Simulation summary

Co₂ZnAl₃ (P4/mmm, no. 123) was studied in DFT-r2SCAN, where its magnitude of the Zn quadrupole coupling constant equals 6.28 MHz and its maximum zinc nuclear quadrupole resonance (NQR) frequency equals 1.88 MHz.
Cs₃RbRe₂O₈ (C2/m, no. 12) was studied in DFT-r2SCAN, where its magnitude of the Re quadrupole coupling constant equals 372 MHz and its maximum rhenium nuclear quadrupole resonance (NQR) frequency equals 102 MHz.